Simulation summary

When CsTlSnCl4 in I4mm is calculated with r²SCAN+rVV10, the convex hull distance ΔE_hull is 78 meV atom⁻¹, the cohesive energy (E_coh) is 3.19 eV per atom, the density ρ is 4.02 g/cm³ and the formation energy with SOC is -1.470 eV per atom. We ran DFT (r2SCAN) on zinc metastannate in Pnma and found that its convex hull distance ΔE_hull is 73 meV atom⁻¹, its cohesive energy (E_coh) is 4.35 eV per atom, its density ρ is 7.01 g/cm³ and its formation energy with SOC is -1.698 eV per atom.